HfGe2O6 [C2/c], interstitial O, in the growth that favours it most by r²SCAN with HSE06 band edges (remark: further charges may be stable) -> formation energy with the Fermi level at midgap 2.80 eV
Fm-3m NdSb(100) on P4/nmm CaHBr(001) by r²SCAN+rVV10 with HSE06 band edges (remark: this method failed a lab check: a barrier's change between two metals on one substrate; 4f levels left out) -> E_c − E_F at the interface 1.47 eV, E_F − E_v at the interface 3.69 eV
monoclinic SrB2S4 [P21/c], F-on-S substitution, Wyckoff position 4e at (0.27, 0.01, 0.86) by HSE -> (+/-) level relative to the valence band maximum 2.09 eV, (+/-) level's depth below the conduction band minimum 1.73 eV
BaTe (100)/cubic ZnS (110) by r²SCAN+rVV10 with HSE06 band edges -> E_v(film) - E_v(substrate) 1.01 eV, E_c(film) - E_c(substrate) -0.353 eV